First-principles data

- high-temperature clinoenstatite (magnesium metasilicate) [C2/c], Cl-on-O substitution (ClO), at (0.12, 0.25, 0.16), Wyckoff 8f, defect E_form minimized over allowed chemical potentials: r²SCAN with HSE06 band edges (remark: further charges may be stable) defect formation energy at mid-gap 1.67 eV
- rhombohedral LaOF [R-3m], Hf on La's site, in the growth that favours it most: r²SCAN with HSE06 band edges defect formation energy at mid-gap -0.39 eV
- Ag1 O2 Pt1 [P2/m], Ag monovacancy (VAg), 1c site (0, 0, 0.5), in equilibrium with the host's decomposition products: r²SCAN with HSE06 band edges (remark: further charges may be stable) defect formation energy at mid-gap 0.43 eV
- Al2 P4 Sr3 [C2/c], P monovacancy (VP), at (0.16, 0.08, 0.58), Wyckoff 8f, defect E_form minimized over allowed chemical potentials: r²SCAN with HSE06 band edges defect formation energy at mid-gap 1.29 eV